Calculated properties

With r2SCAN+U, we obtain for O₄SrV₂ (space group Pmmn, No. 59) a bulk modulus of 126 GPa. With PET-OMat-S (machine-learned potential), we obtain for MgZrBi (space group P4/nmm) a bulk modulus of 66 GPa. Calculations on Sc3Ir4Zn (space group R-3m) with r2SCAN yield a bulk modulus of 187 GPa. With SevenNet-0 (machine-learned potential), we obtain for Ag₈Ta (space group I4/mmm, No. 139) a bulk modulus of 99 GPa.